At the r2SCAN level, Ni2RuZnGa2 (Amm2) shows a magnetic moment of 0.00 μB/formula unit.

At the r2SCAN+rVV10 level, Ni$_{2}$MoSe$_{5}$ (P312) (remark: the magnetic order is undecided) shows a net magnetisation of 0.45 μB per formula unit.

At the r2SCAN level, WNiPt (Imm2) shows a net moment per formula unit of 0.00 μB.

According to r2SCAN, Ca$_{3}$N$_{2}$ (tricalcium dinitride) (Pbcn) has a total spin moment per formula unit of 0.00 μB.